First-principles data

## WAl$_6$Ba$_4$O$_{16}$(100) (I$\bar{4}$m2)
DFT-r2SCAN results
remark: perhaps lowered by a distortion
surface energy σ: 1.2 J/m2